r2SCAN+rVV10 shifted to the HSE06 gap gives C2H8CaO6P2 (C2/c) a photon energy hν at the 1 per micron onset of direct absorption of 7.78 eV, a calculated blueshift of the absorption onset from the bandgap of 0.41 eV, a photon energy hν at the 10 per micron onset of direct absorption of 8.93 eV, a direct absorption coefficient at 589 nm of 0.00 per μm and a theoretical maximum power conversion efficiency of a 0.5 μm thick solar cell from direct absorption of 0.0 %.
r2SCAN+U shifted to the HSE06 gap gives Na₂Mn(PO₄)F (P2₁/c) a photon energy hν at the 1 per micron onset of direct absorption of 6.08 eV, a calculated blueshift of the absorption onset from the bandgap of 1.04 eV, a photon energy hν at the 10 per micron onset of direct absorption of 7.59 eV, a direct absorption coefficient at 589 nm of 0.00 per μm and a theoretical maximum power conversion efficiency of a 0.5 μm thick solar cell from direct absorption of 0.0 %.
r2SCAN+U shifted to the HSE06 gap gives tantalite-(Mn) (manganese tantalate) a photon energy hν at the 1 per micron onset of direct absorption of 4.19 eV, a calculated blueshift of the absorption onset from the bandgap of 0.04 eV, a photon energy hν at the 10 per micron onset of direct absorption of 4.39 eV, a direct absorption coefficient at 589 nm of 0.00 per μm and a theoretical maximum power conversion efficiency of a 0.5 μm thick solar cell from direct absorption of 0.0 %.
r2SCAN+U+rVV10 shifted to the HSE06 gap gives CoSb₂O₃Br₂ (P1̄) a photon energy hν at the 1 per micron onset of direct absorption of 3.72 eV, a calculated blueshift of the absorption onset from the bandgap of 0.23 eV, a photon energy hν at the 10 per micron onset of direct absorption of 3.95 eV, a direct absorption coefficient at 589 nm of 0.00 per μm and a theoretical maximum power conversion efficiency of a 0.5 μm thick solar cell from direct absorption of 0.6 %.
r2SCAN+U shifted to the HSE06 gap gives NaBaUO₄ (I4mm) a photon energy hν at the 1 per micron onset of direct absorption of 5.22 eV, a calculated blueshift of the absorption onset from the bandgap of 1.61 eV, a photon energy hν at the 10 per micron onset of direct absorption of 5.52 eV, a direct absorption coefficient at 589 nm of 0.00 per μm and a theoretical maximum power conversion efficiency of a 0.5 μm thick solar cell from direct absorption of 0.1 %.
r2SCAN+rVV10 shifted to the HSE06 gap predicts that CaCd₃Cl₈ (R3̄m) has a photon energy hν at the 1 per micron onset of direct absorption of 5.20 eV, a calculated blueshift of the absorption onset from the bandgap of 0.19 eV, a photon energy hν at the 10 per micron onset of direct absorption of 6.00 eV, a direct absorption coefficient at 589 nm of 0.00 per μm and a theoretical maximum power conversion efficiency of a 0.5 μm thick solar cell from direct absorption of 0.0 %.
r2SCAN+U+rVV10 shifted to the HSE06 gap gives CsYCrCl₆ (C2) a photon energy hν at the 1 per micron onset of direct absorption of 3.47 eV, a calculated blueshift of the absorption onset from the bandgap of 0.06 eV, a photon energy hν at the 10 per micron onset of direct absorption of 6.21 eV, a direct absorption coefficient at 589 nm of 0.00 per μm and a theoretical maximum power conversion efficiency of a 0.5 μm thick solar cell from direct absorption of 0.3 %.
r2SCAN shifted to the HSE06 gap gives Ag2SeO3 (P21/c) a photon energy hν at the 1 per micron onset of direct absorption of 3.99 eV, a calculated blueshift of the absorption onset from the bandgap of 0.63 eV, a photon energy hν at the 10 per micron onset of direct absorption of 4.41 eV, a direct absorption coefficient at 589 nm of 0.00 per μm and a theoretical maximum power conversion efficiency of a 0.5 μm thick solar cell from direct absorption of 0.2 %.